DFT results

Within r²SCAN+rVV10, Sr2SnSbSe5 (space group Cmc2_1) is found to have a mean Bader charge (Sr) of 1.54 e, a mean Bader charge (Sn) of 1.06 e, a mean Bader charge (Sb) of 0.92 e and a mean Bader charge (Se) of -1.01 e.
Within r²SCAN, Ti2RuPdSb2 (space group I-42d) is found to have a mean Bader charge (Ti) of 1.44 e, a mean Bader charge (Ru) of -1.25 e, a mean Bader charge (Pd) of -1.21 e and a mean Bader charge (Sb) of -0.21 e.
Within r²SCAN+U, Ba3Cu2O4Cl2 (space group Pmma) is found to have a mean Bader charge (Ba) of 1.57 e, a mean Bader charge (Cu) of 0.98 e, a mean Bader charge (O) of -1.26 e and a mean Bader charge (Cl) of -0.81 e.
Within r²SCAN, YSc2Cu4Si4 (space group Immm) is found to have a mean Bader charge (Y) of 1.64 e, a mean Bader charge (Sc) of 1.57 e, a mean Bader charge (Cu) of -0.36 e and a mean Bader charge (Si) of -0.84 e.
Within r²SCAN, Tl4InF5 (space group I4) is found to have a mean Bader charge (Tl) of 0.75 e, a mean Bader charge (In) of 1.08 e and a mean Bader charge (F) of -0.82 e.
Within r²SCAN+rVV10, ordered La2PTe0.5S0.5 (space group P2/m) is found to have a mean Bader charge (La) of 1.63 e, a mean Bader charge (P) of -1.85 e, a mean Bader charge (Te) of -1.34 e and a mean Bader charge (S) of -1.47 e.
Within r²SCAN, KBi(IO3)3(OH) (space group P-1) is found to have a mean Bader charge (K) of 0.88 e, a mean Bader charge (Bi) of 2.11 e, a mean Bader charge (H) of 0.56 e, a mean Bader charge (I) of 2.68 e and a mean Bader charge (O) of -1.16 e.
Within r²SCAN, Ca2NiPt4Sn3 (space group P-4m2) is found to have a mean Bader charge (Ca) of 1.44 e, a mean Bader charge (Ni) of 0.02 e, a mean Bader charge (Pt) of -1.12 e and a mean Bader charge (Sn) of 0.53 e.
Within r²SCAN, Hf5Mn4Zn (space group P4/mmm) is found to have a mean Bader charge (Hf) of 1.05 e, a mean Bader charge (Mn) of -1.05 e and a mean Bader charge (Zn) of -1.04 e.
Within r²SCAN+rVV10, Cs4Hg2ZnBi2 (space group C2/m) is found to have a mean Bader charge (Cs) of 0.70 e, a mean Bader charge (Hg) of -0.37 e, a mean Bader charge (Zn) of -0.05 e and a mean Bader charge (Bi) of -1.01 e.
BiSn3Se6 (space group P2_1/m) was studied in r²SCAN+rVV10, where its mean Bader charge (Bi) equals 1.12 e, its mean Bader charge (Sn) equals 1.12 e and its mean Bader charge (Se) equals -0.75 e.
Cu(NO3)2 (space group P-1) was studied in r²SCAN+U+rVV10, where its mean Bader charge (Cu) equals 1.34 e, its mean Bader charge (N) equals 0.92 e and its mean Bader charge (O) equals -0.53 e.
Within r²SCAN, MgPd2Ga5 (space group Immm) is found to have a mean Bader charge (Mg) of 1.57 e, a mean Bader charge (Pd) of -1.19 e and a mean Bader charge (Ga) of 0.16 e.
FeCrO4F (space group C2/c) was studied in r²SCAN+U, where its mean Bader charge (Fe) equals 2.08 e, its mean Bader charge (Cr) equals 2.24 e, its mean Bader charge (O) equals -0.90 e and its mean Bader charge (F) equals -0.73 e.
Sr2NiF7 (space group P2_1/c) was studied in r²SCAN+U, where its mean Bader charge (Sr) equals 1.74 e, its mean Bader charge (Ni) equals 1.72 e and its mean Bader charge (F) equals -0.74 e.
Within r²SCAN, Y2Pd9Sn (space group P4/mmm) is found to have a mean Bader charge (Y) of 1.74 e, a mean Bader charge (Pd) of -0.48 e and a mean Bader charge (Sn) of 0.88 e.